DFT-r2SCAN predicts that CsZn2Sb2 (I4/mmm, #139) has a formation enthalpy of -0.36 eV atom⁻¹.
DFT-HSE06 predicts that LaAgTi2O6 (P4/mmm, #123) has a volume per atom of 11.6 Å³ per atom.
DFT-r2SCAN predicts that ZnIn2Te4 (I-42m) has a net magnetic moment μ of 0.00 Bohr magnetons per atom.
DFT-r2SCAN gives SrPt2GeSi (I4mm) a ρ of 9.98 g/cc, a cohesive energy of 5.20 eV atom⁻¹ and a Fermi-level density of states of 0.49 per eV per atom.
r2SCAN+rVV10 predicts that Tl2TeO3 (Pna21) has a compression modulus of 23 GPa.
DFT-r2SCAN gives EuBeSiO4 (I-4, #82) a net magnetic moment μ of 1.00 Bohr magnetons per atom.
r2SCAN+rVV10 gives P2BrCl7 (P21) a ρ of 2.32 g/cc, a decomposition energy (negative if stable) of 51 meV/atom and a cohesive energy of 2.52 eV atom⁻¹.
r2SCAN+rVV10 predicts that ZrAl3C3 (P63/mmc) has a formation enthalpy of -0.45 eV atom⁻¹.
rev-vdW-DF2 predicts that antimony selenide iodide (Pnma, #62) has a net magnetic moment μ of 0.00 Bohr magnetons per atom.
r2SCAN+rVV10 gives ArW2Te4 (P-3m1, #164) a net magnetic moment μ of 0.00 Bohr magnetons per atom.
r2SCAN+U predicts that NaV4O10 (P2_1/m, #11) has a ρ of 3.35 g/cc and a decomposition energy (negative if stable) of 9 meV/atom.
DFT (LDA) gives BeSnS2 (P3m1, #156) a calculated lowest direct band-gap energy E_dir of 0.484 eV.
r2SCAN+rVV10 predicts that Rb4BaS3 (Cmcm, #63) has a formation enthalpy of -1.37 eV atom⁻¹.
r2SCAN+rVV10 gives a sheet of Sn2SSe (Amm2) (1 layer) an energy of cleavage of 0.49 J/m2.
DFT-PBE gives BaAu2Bi2 (Cmmm, #65) a net magnetic moment μ of 0.00 Bohr magnetons per atom.
DFT-PBEsol predicts that CoPtSi2 (Pmc2_1, #26) (+2.25% biaxial strain parallel to (001), zero out-of-plane strain) has a calculated band gap Eg of 0.00 eV.